First-principles data

Formula, Symmetry, System, Method, Remark, Result
Sn7C7Si2, P3m1, -, SevenNet-l3i5 (machine-learned potential), doubtful: it relaxed to a cell whose proportions differ from the given one's by over 8%; without LO-TO splitting, highest zone-center phonon 1068 cm-1
RhTi₄Zn, No. 129, superlattice with 2/2 periodicity, GGA-PBEsol, -, volume 15.3 Å³/atom
Au₃InPd, No. 63, -, r²SCAN, -, unscreened plasma energy of free electrons 6.77 eV; least unscreened plasma energy over polarisations 5.60 eV; plasmonic quality −ε1/ε2 at 633 nm 1.1; sunlight absorbed by an opaque piece 29 %; daylight through a 10 nm film 38 %; width of hyperbolic range 0.00 eV
AgInTe₂(110) [I-42d] with an InGaSb₂(100) [P-4m2] [zincblende (110)] overlayer, -, -, r2SCAN+rVV10 with dielectric-dependent hybrid r2SCAN band edges, not checked against measurements, valence offset (film less substrate) 0.56 eV; conduction offset (film less substrate) -0.31 eV
BaBiO₆Pu, No. 163, -, r2SCAN+U, -, field gradient Vzz (Ba) -0.84 ×10²¹ V/m²; field gradient's asymmetry (Ba) 0.00; quadrupole coupling size (Ba) 4.77 MHz; highest NQR line (Ba) 2.39 MHz; field gradient Vzz (Bi) 0.75 ×10²¹ V/m²; field gradient's asymmetry (Bi) 0.01
B₅Ir₃Ta₂, No. 44, -, r²SCAN, -, formation energy -0.53 eV/atom
CoIn₈Li₂, No. 123, -, r²SCAN, -, bulk modulus 49 GPa
Zr8O3N4, R-3m, -, r²SCAN, -, resistivity at 300 K 67.2 μΩ cm
HgTe₃Zn₂, No. 9, "samarium incorporated on the mercury sublattice (Sm(Hg)), growth conditions giving the lowest defect formation energy", r2SCAN+rVV10 with HSE06 band edges, further charges may be stable, formation energy with Fermi level in mid gap 1.83 eV
AlTi₂W, No. 131, -, HSE, -, calculated band gap 0.00 eV
Cu₃TaTe₄(110) [P-43m] with a MoSe₂(0001) [P6₃/mmc] overlayer, -, -, r2SCAN+rVV10 with HSE06 band edges, -, valence offset (film less substrate) -0.83 eV; conduction offset (film less substrate) -1.06 eV
ordered GaSb₀.₂₅As₀.₇₅, No. 215, -, r2SCAN with spin–orbit coupling, "The undoped crystal's own electrons and holes change the coefficient by 10 μV/K or more up to 10¹⁸ per cm³ at 600 K and up to 10¹⁹ at 900 K, and the second set's often at heavier doping and lower temperature too. Those values, of which some even have their sign reversed, hang on the gap, and on giving electrons and holes the same relaxation time. r2SCAN usually makes a gap too narrow. HSE06 gives these bands a gap of 0.69 eV", undoped Seebeck coefficient (300 K) -433 μV/K; undoped Seebeck coefficient (600 K) -205 μV/K; undoped Seebeck coefficient (900 K) -136 μV/K